DFT results

We ran BEEF-vdW on MgAgAlSe3 [Cc] (remark: doubtful: it includes the strain energy of another functional's geometry) and found that its energy difference ΔE with respect to the Cm arrangement having 71% dissimilar-atom pairs is -8.693 meV/atom. We ran r²SCAN on the (100) surface of Heusler Co₂TiGe (top layer half a layer of Co, then TiGe) and found that its μ_loc (topmost Co atoms) is 1.23 Bohr magnetons. We ran r²SCAN on Ca₃Pd₂Ag₇ intermetallic [R3̄m, No. 166] and found that its ΔH_f is -0.29 eV per atom. We ran r²SCAN on amorphous Zr₀.₃₆Ta₀.₃Ge₀.₂₂Te₀.₁₂O₂.₁₅ (remark: a learned potential made the glass) and found that its static relative permittivity ε_r is 17.3. We ran r2SCAN+U on Sc₂VMoO₆ (scandium vanadium molybdenum oxide) [R3, No. 146] and found that its elastic constant C15 is -12.9 GPa. When La₂CrO₆ (lanthanum chromium oxide) [C2/c, No. 15] is calculated with r²SCAN, the theoretical density is 5.51 g/cm3, the E_compound − E_competing phases is -91 meV/atom and the E_coh per atom is 6.19 eV per atom. When SrYAgSe2S [Cmcm] is calculated with r²SCAN, the Fröhlich α (electrons) is 1.81, the electron polaron stabilization energy is 48 meV, the electron polaron effective mass is 0.91 m0, the hole polaron coupling constant (Froehlich alpha) is 1.77, the hole-polaron binding energy E_b is 47 meV and the h⁺ polaron eff. mass is 0.83 m0. We ran r2SCAN+rVV10 on Mo₂SSe₂Te [P3m1, No. 156] (+1% biaxial strain in the (0001) plane) and found that its volume is 21.4 A^3/atom. When LaBi₅O₉ (lanthanum bismuth oxide) [Cm, No. 8] is calculated with r2SCAN shifted to the HSE06 gap, the calculated blueshift of the absorption onset from the bandgap is 0.49 eV, the energy at which direct absorption first reaches 10 per micrometre is 3.64 eV, the coefficient of direct absorption for 589 nm light is 0.00 per μm and the limiting efficiency of a 0.5-micrometre-thick solar cell based on the direct absorption spectrum is 9.6 %. When C₅H₇N₃O₂S [P2₁/c, No. 14] is calculated with r2SCAN+rVV10, the electric field gradient V_zz at S is -21.5 ×10²¹ V/m², the η of the EFG at S is 0.91, the magnitude of the S quadrupole coupling constant is 36.1 MHz and the position of the highest-frequency peak in the sulfur NQR spectrum is 20.4 MHz. When In substituting for Si at the MoSi₂(110)/Si(111) interface (1.95×10¹⁴ per cm²) is calculated with HSE06 (remark: the contact is strongly strained; an idealized interface; the same calculation in r2SCAN failed its lab check), the energy difference ΔE for Si-site substitution in bulk-like Si, measured from the main interface site is 1.47 eV, the ΔE (substituting for Si in Si atomic layer 3, relative to the main interface site) is 1.19 eV, the relative energy of the impurity substituting for Si at the interface, referenced to the main interface site is 0.00 eV, the E(Si site, 1st atomic layer of MoSi₂) − E(main interface site) is 0.00 eV and the substitutional impurity energy on the silicon site in the bulk region of MoSi₂, referenced to the principal interface site is 2.56 eV. When CsTl₅O₈ (cesium thallium oxide) [C2/m, No. 12] is calculated with r2SCAN shifted to the HSE06 gap, the long-wavelength refractive index is 2.34, the high-frequency dielectric constant is 5.50, the refractive index at a wavelength of 589 nm is 2.65, the long-wavelength birefringence is 0.053, the refractive-index anisotropy at 589 nm is 0.049 and the energy at which direct absorption first reaches 1 per micrometre is 1.61 eV. When Mg₃AuZn intermetallic [Imma, No. 74] is calculated with r²SCAN, the average Bader volume per Mg atom is 8.1 Å3, the average Bader volume per Au atom is 41.8 Å3 and the average Bader volume per Zn atom is 34.3 Å3. When ZnIn₅Ga₄ intermetallic [C2/m, No. 12] is calculated with r²SCAN (remark: doubtful), the density of states within about 0.2 eV of the Fermi energy is 0.359 states/eV per atom. When N_O in tetragonal germanium dioxide (in the growth that favours it most) is calculated with r2SCAN with HSE06 band edges, the defect formation energy at mid-gap is 2.59 eV. We ran r2SCAN with hybrid band edges on amorphous MgTiO3 on GaN (remark: a learned potential made the glass) and found that its hole injection barrier is 1.19 eV.